Simulation summary

At the PET-OMAD-S (machine-learned potential) level, Al2AsSb (Pmm2) shows a unit cell volume of 310.0 Å³ and a number of formula units Z of 3.
At the SevenNet-l3i5 (machine-learned potential) level, BaRuGeO6 (P312) shows a volume of the unit cell of 133.2 Å³ and a number of formula units Z of 1.
At the r2SCAN+rVV10 level, TlNb3O8 (C2/m) shows a cell volume V (Z = 4) of 733.0 Å³.
According to rev-vdW-DF2, SiSe2 (Ibam) (remark: doubtful: it relaxed to a cell whose proportions differ from the given one's by over 8%) has a conventional cell volume (Z = 4) of 332.0 Å³.
According to HISS+SOC, ZnCd3As4O14 (C2) has a unit cell volume (44 atoms) of 575.9 Å³.
According to r2SCAN+rVV10, Ba8PdAu3 (R-3m) has a unit cell volume (hexagonal axes) of 1678 Å³ and a number of formula units Z of 3.
At the r²SCAN level, spinel CdRh2O4 shows a volume of the conventional unit cell (56 atoms) of 680.4 Å³.
According to PBE, PbSnBi2 (P3m1) has a cell volume V of 154.4 Å³ and a number of atoms in the cell of 4.